Simulation summary

r2SCAN meta-GGA run on FeB2 in I41/amd finished: unit cell volume = 95.04 Å³, number of atoms in the cell = 12
r2SCAN meta-GGA run on Fe2NiPt in P4/mmm finished: volume of the conventional unit cell (4 atoms) = 50.40 Å³, volume per atom = 12.60 Å³
optB88-vdW run on K2Cd2SSe2 in C2/m finished: conventional cell volume = 417.0 Å³, number of atoms in the cell = 14
SevenNet-l3i5 (machine-learned potential) run on rocksalt SnTe in Fm-3m finished: volume of the unit cell (Z = 4) = 263.7 Å³
r2SCAN+rVV10 run on Li2SnGeS4 in Ama2 finished: volume of the unit cell (32 atoms) = 665.6 Å³
r2SCAN+rVV10 run on NbSe2 in P63mc finished: cell volume V = 268.8 Å³, number of atoms in the cell = 12
HSE06+D3 run on Tl2CaS4 in R-3m finished: cell volume V (hexagonal axes, Z = 3) = 538.6 Å³
DFT (PBEsol) run on BiInS3 in P21/m finished: cell volume = 250.2 Å³, number of atoms in the cell = 10
MACE-MPA-0 (machine-learned potential) run on Hg2MgSTe2 in Imm2 finished: volume of the conventional unit cell = 392.0 Å³, number of atoms in the cell = 12
r2SCAN meta-GGA run on RaNbO3 in P63/mmc finished: unit cell volume = 440.7 Å³, number of atoms in the cell = 30
r2SCAN meta-GGA run on Hf3ZrTa2N6 in C2 finished: volume of the conventional unit cell = 271.8 Å³, number of formula units Z = 2
r2SCAN+rVV10 run on NaAcPb2Se2S2 in Imm2 finished: unit-cell volume = 446.5 Å³, number of formula units Z = 2
DFT-LDA run on Y3Ga2PbGe in Cm finished: unit cell volume (Z = 2) = 314.5 Å³, volume per atom = 22.46 Å³
rev-vdW-DF2 run on PtSeS in P2/m finished: volume of the conventional unit cell = 251.5 Å³, number of atoms in the cell = 12
r2SCAN meta-GGA run on Zr2TiC3 in Immm finished: unit cell volume = 145.8 Å³, number of atoms in the cell = 12
r2SCAN+SOC run on Nb2GeC MAX phase in P63/mmc finished: cell volume V (Z = 2) = 114.9 Å³, volume per atom = 14.36 Å³
DFT-LDA run on B4Sb3As in P-43m finished: volume of the unit cell = 130.9 Å³, number of atoms in the cell = 8, volume per atom = 16.36 Å³
DFT (PBEsol) run on V3MoC4 in I4/mmm finished: unit cell volume = 145.9 Å³, number of formula units Z = 2
MACE-MPA-0 (machine-learned potential) run on Co3Ga in Fm-3m finished: unit cell volume (16 atoms) = 185.9 Å³
DFT (PBEsol) run on Y2MnCoO6 in P-6m2 (remark: not the ground state) finished: conventional cell volume (10 atoms) = 120.1 Å³
HSE06 hybrid DFT run on Li2VI3F in Immm finished: volume of the conventional unit cell (Z = 2) = 374.4 Å³, volume per atom = 26.74 Å³
DFT-LDA run on NiSnBi2O8 in C2/m finished: cell volume V = 306.6 Å³, number of formula units Z = 2
r2SCAN meta-GGA run on Cd2MgS2Se in Imm2 finished: unit-cell volume (Z = 2) = 306.9 Å³
r2SCAN meta-GGA run on Zn3HgS3Te in Pmm2 finished: volume of the unit cell (8 atoms) = 184.6 Å³